Calculated properties

crystal  space group  method  remark  Pugh's ductility index (B/G)  vl [km/s]  vt [km/s]  average speed of sound [km/s]  Debye temperature [K]  minimum lattice thermal conductivity [W/m·K]
Bi2Ba4P  #12  r2SCAN+rVV10  -  1.62  2.89  1.68  1.87  162  0.30
Ag9LaCa2  #166  DFT-r2SCAN  metallic, and in good metals electrons carry most of the heat  3.31  3.62  1.68  1.89  203  0.50
lutetium metaphosphate  #9  DFT-r2SCAN  -  1.23  4.70  2.94  3.24  397  1.0
Ni5CaAs2  #71  DFT-r2SCAN  metallic, and in good metals electrons carry most of the heat  2.33  5.44  2.84  3.18  393  1.1